Computed values

hexagonal LuMnO3 [P6_3cm] by r²SCAN+U -> unit-cell volume (30 atoms) 358.8 Å³, volume per atom 11.96 Å³
ZrGaTl2 [I4/mmm] by DFT-PBEsol -> unit cell volume (Z = 2) 170.1 Å³
MgZnO2 [R-3m] by PBE+D3 -> cell volume (hexagonal axes, 12 atoms) 115.9 Å³
Lu4Zn15 [Pmmm] by DFT-r2SCAN -> unit-cell volume 323.8 Å³, number of atoms in the cell 19, volume per atom 17.04 Å³
Co2Sn3Ge [Pn-3m] by DFT-r2SCAN -> unit cell volume 218.8 Å³, number of formula units Z 2
Y2IrAuC [P4/mmm] by DFT-PBEsol -> unit cell volume 93.56 Å³, number of formula units Z 1
AlV4S8 [F-43m] by DFT (LDA) -> cell volume V 836.2 Å³, number of formula units Z 4
Ag2ZnSnS4 [Pc] by DFT-PBEsol -> volume of the conventional unit cell 356.7 Å³, number of atoms in the cell 16